Simulation summary

LDA gives tetragonal Cd2Y6Ga3Si (No. 107) a unit-cell volume (24 atoms) of 525.0 Å³ and a volume per atom of 21.88 Å³.
PET-OMat-S (machine-learned potential) predicts that orthorhombic Lu2Co3Si5 (No. 72) has a unit-cell volume (Z = 4) of 575.3 Å³.